Calculated properties

With vdW-DF3-opt1, we obtain for Sc2RhZn [P4/mmm, no. 123] a computed band gap Eg of 0.00 eV.
With vdW-DF, we obtain for La3NiCu3 [C2/m, no. 12] a computed band gap Eg of 0.00 eV.
With r²SCAN, we obtain for Ag5F4I [I4/m, no. 87] (ε_biax = +2.25% in the (001) plane, all other strains zero) a computed band gap Eg of 0.65 eV.
With BEEF-vdW, we obtain for Pb4Sn3Te7 [R3m, no. 160] a computed band gap Eg of 0.52 eV.
Calculations on Ca3PuHf2N6 [C2/m] with HSE06 yield a computed band gap Eg of 1.40 eV.
Calculations on SrPdGe [P213] with HSE06 yield a computed band gap Eg of 0.00 eV.
With r²SCAN, we obtain for Tl2AgAuGe2Te6 [C2/c, no. 15] a computed band gap Eg of 0.54 eV.
With HISS, we obtain for La2WO6 [Pmn2_1, no. 31] ((001) in-plane biaxial strain of -1.5%) a computed band gap Eg of 5.09 eV.
With HSE06, we obtain for Bi2FePd3O8 [P-1, no. 2] a computed band gap Eg of 0.00 eV.
Calculations on NiMnSbO6 [P-31c, no. 163] with HSE06 yield a computed band gap Eg of 0.00 eV.
With r²SCAN, we obtain for Ni3Al4 [Ia-3d, no. 230] a computed band gap Eg of 0.00 eV.
With HSE06, we obtain for YRu3AlBi [P-6m2, no. 187] a computed band gap Eg of 0.00 eV.
Experimentally, unstrained ScN (Fm-3m) has a band gap of 0.9 eV. With HSE06, we obtain for scandium nitride (ScN) [P6_3/mmc, no. 194] (same cell size and shape as YN) a computed band gap Eg of 1.62 eV.
With r²SCAN, we obtain for Sr3SeO6 [P2_1/c, no. 14] a computed band gap Eg of 3.49 eV.
With HSE06, we obtain for NaLiY2F8 [Cmcm, no. 63] a computed band gap Eg of 9.60 eV.
As measured, bulk Ta3Al (phase not stated) has a band gap of 0 eV (metallic, no gap). With PBEsol, we obtain for the (001) face of Ta3Al [Cmcm, no. 63] (d_slab = 9.3 Å) a computed band gap Eg of 0.00 eV.